crystal	symmetry	theory	computed E_gap [eV]
monoclinic thallium copper vanadium sulfide Tl₃Cu₃V₂S₈	C2, #5	HSE	2.00